{"compound": "PbSnMg₆NF", "space_group": "F4̄3m", "method": "r2SCAN", "lowest optical phonon at the zone centre (negative if imaginary) [cm⁻¹]": -29.19}
{"compound": "KSe₈", "space_group": "I4̄m2", "method": "r2SCAN", "remark": "doubtful: it relaxed to a cell whose proportions differ from the given one's by over 8%", "lowest optical phonon at the zone centre (negative if imaginary) [cm⁻¹]": -108.8}